Computed values

Formula  Symmetry  Theory  Result
RaUBr6  Cc  r²SCAN+rVV10  hull distance 47 meV/atom; E_coh per atom 3.97 eV/atom; density 5.05 g/cm^3; ΔEf with SOC -1.899 eV/atom
YIrInGa4  P4/mmm  PBEsol  C33 171.9 GPa; C44 44.45 GPa; Hill-averaged Poisson ratio 0.293; longitudinal sound velocity vl (polycrystalline) 4.377 km s⁻¹; transverse elastic wave velocity in the polycrystal 2.369 km s⁻¹; elastic-constant Debye temperature TD 296.9 K